First-principles data

formula, symmetry, method, result
Ba3In2Sb4, "Pnnm, No. 58", r2SCAN+rVV10, nearest neighbours (In–Sb) 2.85 Å; nearest neighbours (Ba–Sb) 3.41 Å
ZnTi4N3, P63/mmc, r²SCAN, nearest neighbours (Ti–N) 2.06 Å; nearest neighbours (Zn–Ti) 2.80 Å
Y3ScMg2, "P4/mmm, No. 123", r²SCAN, nearest neighbours (Y–Mg) 3.31 Å; nearest neighbours (Y–Sc) 3.37 Å
K3Ca2VF9, "P-3m1, No. 164", r2SCAN+U, nearest neighbours (V–F) 2.07 Å; nearest neighbours (Ca–F) 2.19 Å; nearest neighbours (K–F) 3.00 Å
Mg3Pt4Sn, "I4/mmm, No. 139", r²SCAN, nearest neighbours (Mg–Pt) 2.76 Å; nearest neighbours (Pt–Sn) 2.79 Å
Zr2Pd2Ag, "P4/mbm, No. 127", r²SCAN, nearest neighbours (Zr–Pd) 2.69 Å; nearest neighbours (Pd–Ag) 2.94 Å
TbCd3, Cmcm, r²SCAN, nearest neighbours (Cd–Cd) 2.99 Å; nearest neighbours (Tb–Cd) 3.17 Å
Pd4Cu3Zn, "I4/mmm, No. 139", r²SCAN, nearest neighbours (Pd–Cu) 2.58 Å; nearest neighbours (Pd–Zn) 2.59 Å
DyHoMgS4, "Imma, No. 74", r²SCAN, nearest neighbours (Mg–S) 2.49 Å; nearest neighbours (Ho–S) 2.72 Å; nearest neighbours (Dy–S) 2.73 Å
YZrRh2, "P4/mmm, No. 123", r²SCAN, nearest neighbours (Zr–Rh) 2.80 Å; nearest neighbours (Y–Rh) 3.03 Å
SnN2S2, "C2/m, No. 12", r2SCAN+rVV10, nearest neighbours (N–N) 1.09 Å; nearest neighbours (Sn–S) 2.57 Å
C14H11CsO4, "C2/c, No. 15", r2SCAN+rVV10, nearest neighbours (H–C) 1.08 Å; nearest neighbours (H–O) 1.21 Å; nearest neighbours (C–O) 1.24 Å; nearest neighbours (C–C) 1.39 Å; nearest neighbours (Cs–O) 3.04 Å
C6H4B2Cl6N2Se, "C2/c, No. 15", r2SCAN+rVV10, nearest neighbours (C–H) 1.08 Å; nearest neighbours (C–N) 1.34 Å; nearest neighbours (B–N) 1.56 Å; nearest neighbours (N–Se) 1.81 Å; nearest neighbours (B–Cl) 1.83 Å
NaTa3N5, Cmcm, r²SCAN, nearest neighbours (Ta–N) 2.00 Å; nearest neighbours (Na–N) 2.46 Å
Co2PuI8, "P-1, No. 2", r2SCAN+U+rVV10, nearest neighbours (Co–I) 2.52 Å; nearest neighbours (Pu–I) 3.02 Å
TlAg2MoCl8, "P-1, No. 2", r2SCAN+U+rVV10, nearest neighbours (Mo–Cl) 2.46 Å; nearest neighbours (Tl–Cl) 2.51 Å; nearest neighbours (Ag–Cl) 2.70 Å
CsLiCeCl5, "C2/c, No. 15", r2SCAN+U, nearest neighbours (Li–Cl) 2.41 Å; nearest neighbours (Ce–Cl) 2.76 Å; nearest neighbours (Cs–Cl) 3.38 Å
Rb3NdBi2Se6, "C2/m, No. 12", r2SCAN+rVV10, nearest neighbours (Bi–Se) 2.96 Å; nearest neighbours (Nd–Se) 2.98 Å; nearest neighbours (Rb–Se) 3.40 Å
LaYPd, "P21/c, No. 14", r²SCAN, nearest neighbours (Y–Pd) 2.81 Å; nearest neighbours (La–Pd) 3.01 Å
Na4CuMo3O12, "P-1, No. 2", r2SCAN+U, nearest neighbours (Mo–O) 1.75 Å; nearest neighbours (Cu–O) 1.93 Å; nearest neighbours (Na–O) 2.30 Å
SrRu2Sn2B, "P4/mmm, No. 123", r²SCAN, nearest neighbours (Ru–B) 2.14 Å; nearest neighbours (Ru–Sn) 2.70 Å; nearest neighbours (Sr–B) 3.14 Å
Ba2Sn2Sb2P, C2/m, r2SCAN+rVV10, nearest neighbours (Sn–P) 2.60 Å; nearest neighbours (Sn–Sb) 2.90 Å; nearest neighbours (Ba–P) 3.24 Å
WH, "P63/mmc, No. 194", r²SCAN, nearest neighbours (W–H) 2.06 Å
LiCaNp2O8, C2/m, r²SCAN, nearest neighbours (Np–O) 1.87 Å; nearest neighbours (Li–O) 2.23 Å; nearest neighbours (Ca–O) 2.29 Å